First-principles data

(1 0 0)-oriented monoclinic Sr4BiBr5 surface (C2/m), film 9.2 angstroms in thickness
functional: HSE06 hybrid DFT
computed min. direct gap: 2.104 eV

monoclinic Ba2WO3F4 (Cc), interstitial O, at the defect's most favorable μ limit
functional: r²SCAN with HSE06 band edges
formation energy (charge 0, Fermi level at VBM): 2.27 eV
formation energy (charge -1, Fermi level at VBM): 6.39 eV
formation energy (charge -2, Fermi level at VBM): 9.45 eV

cubic YMgRhCu (F-43m)
functional: r2SCAN meta-GGA
ε_2 at 0.5 eV excluding the intraband (Drude) term: 108
ε_2 at 0.75 eV excluding the intraband (Drude) term: 42
ε_2 at 1 eV excluding the intraband (Drude) term: 21
ε_2 at 1.25 eV excluding the intraband (Drude) term: 12
ε_2 at 1.5 eV excluding the intraband (Drude) term: 9.4
ε_2 at 2 eV excluding the intraband (Drude) term: 8.8

rhombohedral Gd2(SO4)3 (R-3c)
functional: r2SCAN meta-GGA
mean Bader effective charge Q_B of Gd: 2.36 e
mean Bader effective charge Q_B of S: 4.16 e
mean Bader effective charge Q_B of O: -1.43 e

monoclinic NH4ScAs2O7 (P21/c), Si atom occupying an As lattice site, reduced coordinates (0.13, 0.59, 0.83), position 4e
functional: r²SCAN with HSE06 band edges
remark: The perfect crystal gains by a distortion that a defect or a carrier set off in another calculation, so it is probably unstable at 0 K, and these numbers are for the undistorted form
unpaired electron count at charge +1: 0.00
unpaired electron count at charge 0: 1
unpaired electron count at charge -1: 0.00

rhombohedral BaLa2O4 (R3m)
functional: HSE06 hybrid DFT
computed minimum direct energy gap: 4.54 eV
theoretical density: 5.58 g/cm3

tetragonal Cu2BeSiSe4 (I-42m)
functional: HSE06 + SOC
conductivity-to-relaxation-time ratio (undoped, a direction, 900 K): 0.00031 ×10¹⁸ per Ω m s
intrinsic σ/τ along c at 900 K: 0.00018 ×10¹⁸ per Ω m s

Si(111)–TiSi2 interface
functional: r²SCAN with HSE06 band edges
remark: this method failed its lab check
Schottky barrier height for electrons: 0.46 eV
Schottky barrier height for holes: 0.66 eV
measured: TiSi2 on Si: Schottky barrier for electrons 0.6 eV ((100) face, n-type, polycrystalline contact, I-V), Schottky barrier for holes 0.51 eV ((100) face, p-type Si, I-V)

tetragonal CuGa2AsS2 (I-4m2)
functional: DFT-LDA
lowest zone-center optical phonon frequency (negative if imaginary): 67.70 1/cm

CuAu-ordered In0.5Ga0.5P (P-4m2)
functional: r2SCAN meta-GGA
Raman shift of the strongest line: 320 1/cm
area fraction of the most intense Raman line in per cent: 36
Raman efficiency dS/dΩ of the most intense line: 630 ×10⁻⁹ per cm per sr
Raman scattering efficiency integrated over the whole spectrum: 1800 ×10⁻⁹ per cm per sr
⟨ε_∞⟩: 9.66

monoclinic SrMg3Pd (P21/m)
functional: r2SCAN meta-GGA
ε_2 at 3 eV excluding the intraband (Drude) term: 4.8
ε_2 at 5 eV excluding the intraband (Drude) term: 2.2

tetragonal ZnGa2Se4 (P-42m)
functional: r2SCAN meta-GGA
E_hull: 9 meV/atom
cohesive energy (E_coh): 3.23 eV per atom
theoretical density: 5.14 g/cm3
measured: ZnGa2Se4 (defect chalcopyrite, I-4): density 5.21 g/cm³ (structure type marked uncertain)